DFT results

Task: estimate the r2SCAN+rVV10 result for KPtAs (space group P213).
Answer: crystal density 6.97 g/cm³, decomposition energy (negative if stable) -57 meV atom⁻¹, E_coh 3.98 eV atom⁻¹ and DOS(E_F) 0.192 per eV per atom

Q: What does r2SCAN+rVV10 give for RbK2As7 (space group P-1)?
A: The crystal density is 3.54 g/cm³ and the E_coh is 2.85 eV atom⁻¹.

Task: estimate the DFT (r2SCAN) result for orthorhombic LaLuS3 (space group Cmcm).
Answer: crystal density 5.76 g/cm³, decomposition energy (negative if stable) -10 meV atom⁻¹ and E_coh 5.87 eV atom⁻¹

Q: What does DFT (r2SCAN) give for LuY2Tc (space group Pnma)?
A: The crystal density is 7.14 g/cm³, the decomposition energy (negative if stable) is 42 meV atom⁻¹, the E_coh is 4.78 eV atom⁻¹ and the DOS(E_F) is 0.82 per eV per atom.